Computed values

r2SCAN run on Nb3P [I-4] finished: highest Γ-point phonon frequency without LO–TO splitting = 383 cm-1, lowest optical phonon frequency = 95 cm-1, RMS phonon frequency = 227.6 cm-1
r2SCAN run on RbDyO2 [R-3m] finished: highest Γ-point phonon frequency without LO–TO splitting = 482 cm-1, phonon frequency ω of the strongest Raman-active mode with 120 < ω < 400 cm⁻¹ = 363 cm-1, scattering efficiency S of the strongest band at Raman shifts from 120 to 400 cm⁻¹ = 58.8 10⁻⁹ per cm and steradian, Raman area ratio A_peak/A_total (strongest peak within 120–400 cm⁻¹ over full spectrum) = 96 %, combined scattering efficiency of all Raman peaks from 120 to 400 cm⁻¹ (longitudinal optical phonons omitted) = 58.8 10⁻⁹ per cm and steradian